First-principles data

Task: estimate the r2SCAN with HSE06's shift result for a-Si0.88B0.12O0.277N1.109 (remark: a learned potential made the glass).
Answer: theoretical optical band gap Eg from the Tauc plot 4.689 eV and refractive index at 633 nm 1.956

Q: What does r2SCAN with HSE06's shift give for amorphous 33.3B2O3·66.7SiO2 (remark: a learned potential made the glass)?
A: The theoretical optical band gap Eg from the Tauc plot is 8.157 eV and the refractive index at 633 nm is 1.462.

Q: What does r2SCAN with HSE06's shift give for a-Hf0.66Y0.34O1.114N0.477 (remark: a learned potential made the glass)?
A: The theoretical optical band gap Eg from the Tauc plot is 3.715 eV and the refractive index at 633 nm is 2.271.

Q: What does r2SCAN with HSE06's shift give for amorphous 38.4Al2O3·40SiO2·12Na2O·9.6Y2O3 (remark: a learned potential made the glass)?
A: The theoretical optical band gap Eg from the Tauc plot is 6.166 eV and the refractive index at 633 nm is 1.612.

Q: What does r2SCAN with HSE06's shift give for a-Ge37Te36Se27 (remark: a learned potential made the glass; this method failed a lab check: Tauc gap, between like materials)?
A: The theoretical optical band gap Eg from the Tauc plot is 0.637 eV.

Task: estimate the r2SCAN with HSE06's shift result for a-Si0.71Al0.29O0.928N0.618 (remark: a learned potential made the glass).
Answer: theoretical optical band gap Eg from the Tauc plot 5.283 eV and refractive index at 633 nm 1.743

Q: What does r2SCAN with HSE06's shift give for amorphous 49.5Al2O3·37.4B2O3·13.1SiO2 (remark: a learned potential made the glass)?
A: The theoretical optical band gap Eg from the Tauc plot is 6.628 eV and the refractive index at 633 nm is 1.570.

Task: estimate the r2SCAN with HSE06's shift result for amorphous Hf54Si46 oxide (remark: a learned potential made the glass).
Answer: theoretical optical band gap Eg from the Tauc plot 5.849 eV and refractive index at 633 nm 1.796

Task: estimate the r2SCAN with HSE06's shift result for amorphous 72.9SiO2·10.5B2O3·16.6ZrO2 (remark: a learned potential made the glass).
Answer: theoretical optical band gap Eg from the Tauc plot 5.87 eV and refractive index at 633 nm 1.581

Task: estimate the r2SCAN with HSE06's shift result for a-Ge26Te9Se65 (remark: a learned potential made the glass; this method failed a lab check: Tauc gap, between like materials).
Answer: theoretical optical band gap Eg from the Tauc plot 1.460 eV

Q: What does r2SCAN with HSE06's shift give for amorphous 67HfO2·22SrO·11TiO2 (remark: a learned potential made the glass)?
A: The theoretical optical band gap Eg from the Tauc plot is 4.54 eV and the refractive index at 633 nm is 2.027.

Q: What does r2SCAN with HSE06's shift give for a-Ge15Sb17Te47S21 (remark: a learned potential made the glass; this method failed a lab check: Tauc gap, between like materials)?
A: The theoretical optical band gap Eg from the Tauc plot is 0.862 eV.